Within r²SCAN, CoNiPd2 (I4/mmm, no. 139) is found to have a total spin moment of 3.53 μB/formula unit.
MgNb2O9V2 (Cmc2_1, no. 36) was studied in r²SCAN, where its total spin moment equals 0.00 μB per formula unit.
Co3Ge5Y2 (Ibam, no. 72) was studied in r²SCAN, where its total spin moment equals 0.89 μB/formula unit.
Within HSE06, Pt4SnU (F-43m, no. 216) (remark: another spin order may be lower) is found to have a magnetic moment of 2.26 μB/formula unit.
RuRhGaGe2 (Pcca) was studied in r²SCAN, where its net moment per formula unit equals 0.00 μB.
Within r²SCAN, In4Pt (I4_1/amd, no. 141) is found to have a total spin moment of 0.00 μB per formula unit.
BiSe5Sr2Y (C2/m, no. 12) was studied in r²SCAN, where its magnetic moment equals 0.00 μB/formula unit.
Within r²SCAN, BaLiN (P4_2/mmc, no. 131) is found to have a net moment of 0.00 μB/formula unit.
AlB12C2 (Cm) was studied in r²SCAN, where its total magnetic moment equals 0.00 μB/formula unit.
Within r²SCAN, aluminum phosphate (I-43m, no. 217) is found to have a total magnetic moment per formula unit of 0.00 μB.
Ni2O6SiTi (P2_1/c, no. 14) was studied in r2SCAN+U, where its net magnetic moment equals 0.00 μB per formula unit.
NpCoC2 (P4/nmm) was studied in r²SCAN, where its total magnetic moment per formula unit equals 0.00 μB.